Simulation summary

## FeP2TeO8 in P-1
r2SCAN+U and HSE06 results
maximum polar LO phonon wavenumber: 1275 cm^-1

## ordered Ga₀.₆₂₅In₀.₃₇₅N in P3m1, No. 156
DFT (r2SCAN) results
calculated energy band gap: 0.69 eV

## Ba₃NSe in C2/c, No. 15
r2SCAN+rVV10 results
density of states at the Fermi level: 0.041 per eV per atom

## In₂BiTe in R-3m, No. 166
r2SCAN+rVV10 results
lightness in the CIE L*a*b* color space: 86
CIELAB a*: -6
b*: 7
CIELAB chroma C*: 9